DFT results

r²SCAN run on bixbyite indium(III) oxide (space group #206), carbon on the oxygen site complexed with hydrogen in an interstitial position (remark: the host may rearrange around C_O–H_i(+5); C_O–H_i(+5) may not be converged) finished: metastable (5+/6+) level relative to the valence band maximum = 0.02 eV, metastable (4+/5+) level relative to the valence band maximum = 1.19 eV
r²SCAN run on C49 zirconium disilicide finished: per cent change in a-axis length for a unit-cell volume change of 1 per cent = 0.28, percent change in lattice parameter b per 1% change in volume = 0.47, percent change in lattice parameter c per 1% change in volume = 0.24